DFT results

In5Ga3Te2Se4S2 in Pm | HSE06+D3 | enthalpy of mixing ΔH$_{mix}$ from the P2/m end members Ga$_{4}$TeSe$_{2}$S and In$_{4}$TeSe$_{2}$S: 13.20 meV per atom